{"formula": "ScBr2Cl", "sg": "C2/m", "xc": "diffusion Monte Carlo on cohesion (with LDA's fixed nodes)", "cohesive energy by diffusion Monte Carlo [eV per atom]": 4.20}
{"formula": "tetragonal aluminum antimonate", "sg": "#113", "xc": "diffusion Monte Carlo on cohesion (with LDA's fixed nodes)", "cohesive energy by diffusion Monte Carlo [eV per atom]": 5.30}
{"formula": "triclinic Li2C6H4O8S2·4H2O", "sg": "#2", "xc": "diffusion Monte Carlo on cohesion (with LDA's fixed nodes)", "cohesive energy by diffusion Monte Carlo [eV per atom]": 4.42}